First-principles data

Ca7Mg16BeF48 (Pm), (10-1) surface / r2SCAN meta-GGA / surface energy σ 0.7 J/m^2
In3Hg2CeCl6 (C2/m) / HSE06 hybrid DFT / maximum absolute site-projected moment within Ce spheres 0.98 μB
MgAgKS2 (P2/c) / r2SCAN+rVV10 / electron eff. mass (15° off the (100) normal) 0.38 m_0 / conduction-band effective mass at 15° from the c axis 0.47 m_0 / electron effective mass along b 0.76 m_0
Zn2SnSiP4 (I-4), (001) surface, ending in half a plane of ZnSn over 2 P / r2SCAN meta-GGA / mean E_surf 1.07 J/m^2 / depth of empty surface states below the conduction band minimum 0.31 eV / mean surface stress (fxx + fyy)/2 (tension positive) 2.2 N/m